Ag2 Cs2 Sn1 Te4 (Fmm2); r2SCAN+rVV10; atomic volume: 35.5 A^3/atom
Br1 Cl3 Mg2 (R-3m), substitutional O on the Br site, at the defect's most favorable μ limit; r2SCAN+rVV10 with HSE06 band edges; E_form at the VBM (q = +1): 1.96 eV; E_form at the VBM (q = 0): 2.79 eV; E_form at the VBM (q = -1): 4.76 eV
Be1 Lu1 Na1 Se3 (Cmcm); DFT-r2SCAN; r2SCAN gap without SOC: 2.52 eV
Cl15 Co1 Zr6 (Im-3m); DFT-r2SCAN; average Bader charge of Co: -2.23 e; average Bader charge of Zr: 2.06 e; average Bader charge of Cl: -0.67 e
CaCoNiSiGe (P4mm); DFT-r2SCAN; mass density: 5.528 g/cm3; mean nearest-neighbour distance: 2.438 Å; unit cell dimension a: 3.950 Å; cell length c: 19.90 Å; average nearest-neighbor distance at the 4-coordinate Ni site: 2.305 Å
Fe2 Ge1 Ni8 (C2/m); DFT-r2SCAN; nearest-neighbour bond length d(Fe–Ni): 2.43 Å; NN Ni–Ni separation: 2.45 Å; nearest-neighbour bond length d(Ni–Ge): 2.47 Å
Ca1 Cu2 O6 Sr3 (Cm); DFT-r2SCAN; atomic volume: 14.0 A^3/atom
Cu5 Ge2 Mg1 (P4/mmm); DFT-r2SCAN; Cu 3d PDOS at EF (states/eV/Cu atom): 0.076; Ge 4s PDOS at EF (states/eV/Ge atom): 0.052; Ge 4p PDOS at EF (states/eV/Ge atom): 0.38